Computed values

According to r2SCAN shifted to the HSE06 gap, triclinic La2O9Se3 in No. 2 has a refractive index for 589 nm light polarised at an angle of 42° to the b-axis of 1.82, a refractive index at 589 nm in a direction 4° from the a axis of 1.88 and a refractive index at 589 nm at 50° to the c axis of 1.96.